DFT results

PbHgSSe in R3m / PBEsol / unit cell volume (hexagonal axes, 12 atoms): 290.1 Å³
Rb2Li2PbO4 in C2/m / r2SCAN / unit cell volume: 260.8 Å³ / number of formula units Z: 2 / volume per atom: 14.49 Å³
cubic TiC / PBEsol / unit cell volume (8 atoms): 79.13 Å³ / volume per atom: 9.891 Å³
Ba2LaSbO6 in R-3 / r2SCAN / cell volume (hexagonal axes, Z = 3): 484.0 Å³
Ag18 Mn1 N6 O18 Se5 in P1 / HSEsol / conventional cell volume (48 atoms): 695.0 Å³
Cd1 Cu2 S4 Si1 in Pmn2₁ / PBEsol / cell volume V (16 atoms): 298.4 Å³
calcium scandium copper selenide (CaScCuSe₃) in P2₁/m / PET-OMat-S (machine-learned potential) / unit-cell volume: 268.3 Å³ / number of atoms in the cell: 12
indium oxide (InO) in Immm / LDA / conventional cell volume (8 atoms): 139.3 Å³
Ge3 Hf2 N8 Si1 in Pm / PET-MAD-S 1.6 (machine-learned potential) / cell volume V (14 atoms): 187.7 Å³
Cu1 P3 Si2 in Cc / r2SCAN / volume of the conventional unit cell (Z = 4): 427.4 Å³
Cd1 S1 Se1 Zn1 in P3m1 / LDA / unit-cell volume: 90.31 Å³ / number of formula units Z: 1 / volume per atom: 22.58 Å³
Al2NP in P3m1 / rev-vdW-DF2 / unit cell volume (Z = 1): 60.50 Å³ / volume per atom: 15.12 Å³